Calculated properties

| Crystal | Symmetry | System | experiment | Method | Remark | Result |
|---|---|---|---|---|---|---|
| HfSSe | C2/m, no. 12 | 2D sheet, 3-layer-thick film | - | LDA | - | harmonic mean of the directional hole effective masses 0.182 mₑ |
| C2N4O4S3 | C2/c, no. 15 | at 1.5 GPa | - | rVV10 | - | harmonic mean of the directional hole effective masses 2.727 mₑ |
| CuGa2PS2 | I-4m2, no. 119 | +4.5% axial strain in the [001] direction | - | TM | doubtful: the cell isn't fully relaxed | harmonic mean of the directional hole effective masses 0.375 mₑ; E_strained − E_unstrained 7.644 meV per atom; uniaxial stress (+ tensile, − compressive) 2.937 GPa |
| Cl5CsIn4 | I4/m, no. 87 | - | - | LAK | - | harmonic mean of the directional hole effective masses 0.764 mₑ |
| F6K2LaNa | I4/m, no. 87 | (001)-plane biaxial strain: +1.5% | - | r2SCAN | doubtful | harmonic mean of the directional hole effective masses 4.424 mₑ |
| AlGaIn2Se6 | P1, no. 1 | - | - | r2SCAN | - | harmonic mean of the directional hole effective masses 0.454 mₑ |
| BrCl5Cs2Ge | I4mm, no. 107 | -1.5% axial strain in the [001] direction | - | r2SCAN | doubtful | harmonic mean of the directional hole effective masses 1.521 mₑ |
| cadmoselite (cadmium selenide) | - | - | hole mass 0.6 m_e (density-of-states) | GAM | - | harmonic mean of the directional hole effective masses 0.197 mₑ |
| In3Ga2P5 | R3m | - | - | r2SCAN | - | harmonic mean of the directional hole effective masses 0.198 mₑ |
| AgBr2Li4N | R-3m, no. 166 | - | - | PBEsol | - | harmonic mean of the directional hole effective masses 0.831 mₑ; GH 17.01 GPa; VRH Young's modulus 44.91 GPa; second-order elastic constant C11 65.08 GPa; second-order elastic constant C12 29.10 GPa |
| AlAs3BGa | P3m1, no. 156 | - | - | PBEsol | doubtful: the gap is so narrow that the bands may be inverted | harmonic mean of the directional hole effective masses 0.137 mₑ |
| Rb3K2CuP2 | R-3m | - | - | HISS | doubtful | harmonic mean of the directional hole effective masses 1.549 mₑ |
| H4In3Te4Tl | P1, no. 1 | - | - | r2SCAN+D3(BJ) | - | harmonic mean of the directional hole effective masses 2.918 mₑ |
| CoIn2O6Ti | R3, no. 146 | (0001)-plane biaxial strain: +1.5% | - | PBEsol | doubtful: the gap is so narrow that the bands may be inverted | harmonic mean of the directional hole effective masses 4.431 mₑ |
| Ca2GeS3 | C2/c, no. 15 | - | - | LDA | - | harmonic mean of the directional hole effective masses 0.555 mₑ; GH 36.80 GPa; VRH Young's modulus 92.62 GPa; Poisson's ratio (Voigt–Reuss–Hill average) 0.259; longitudinal sound velocity vl (polycrystalline) 5.859 km s⁻¹ |
| ScBiS3 | R3c | +2% biaxial strain in the (0001) plane | - | vdW-DF2 | - | harmonic mean of the directional hole effective masses 1.061 mₑ |
| AlAuCdTe3 | Cm, no. 8 | - | - | r2SCAN | doubtful | harmonic mean of the directional hole effective masses 0.124 mₑ |
| C20H13Br2Sb | P-1, no. 2 | - | - | r2SCAN+D3(BJ) | doubtful | harmonic mean of the directional hole effective masses 7.037 mₑ |
| La2OSe2 | Ibam, no. 72 | - | - | LDA | - | harmonic mean of the directional hole effective masses 0.435 mₑ |
| OS2Sr3 | P-3m1, no. 164 | - | - | PBEsol | - | harmonic mean of the directional hole effective masses 0.574 mₑ; GH 34.50 GPa; VRH Young's modulus 87.18 GPa; second-order elastic constant C11 97.91 GPa; second-order elastic constant C12 45.57 GPa |
| Li9NSe3 | Pm-3m | - | - | PBEsol | - | harmonic mean of the directional hole effective masses 0.705 mₑ; GH 35.23 GPa; VRH Young's modulus 83.39 GPa; second-order elastic constant C11 82.68 GPa; second-order elastic constant C12 24.54 GPa |
| C30H20OTe | P-1, no. 2 | - | - | rVV10 | doubtful | harmonic mean of the directional hole effective masses 3.100 mₑ |
| As2Cs3Li3 | R-3m, no. 166 | - | - | LDA | doubtful | harmonic mean of the directional hole effective masses 2.047 mₑ |
| Ga2GeSe | I-42d, no. 122 | - | - | HSE06 | doubtful | harmonic mean of the directional hole effective masses 0.147 mₑ |
| Br4Li2Pb | C2/m, no. 12 | - | - | LAK | - | harmonic mean of the directional hole effective masses 1.058 mₑ |
| Se2SnZn | P6_3mc, no. 186 | - | - | r2SCAN-L | - | harmonic mean of the directional hole effective masses 0.441 mₑ |
| Ba2F6Sn | Immm, no. 71 | - | - | r2SCAN | - | harmonic mean of the directional hole effective masses 2.668 mₑ |
| Br6Cs2LiRh | P-3m1, no. 164 | - | - | r2SCAN | doubtful | harmonic mean of the directional hole effective masses 2.736 mₑ |
| KBa2ReO6 | Fm-3m | - | - | SCAN | doubtful | harmonic mean of the directional hole effective masses 2.562 mₑ |
| Na2HgBr4 | Cmmm | - | - | LDA | doubtful | harmonic mean of the directional hole effective masses 1.345 mₑ |
| Br2Cs2K2O | I4/mmm, no. 139 | - | - | SCAN | doubtful | harmonic mean of the directional hole effective masses 1.831 mₑ |
| Br2Cl4Rb2Te | I4/mmm, no. 139 | -1.6% axial strain in the [110] direction | - | r2SCAN | - | harmonic mean of the directional hole effective masses 1.360 mₑ; E_strained − E_unstrained 0.457 meV per atom; uniaxial stress (+ tensile, − compressive) -0.233 GPa |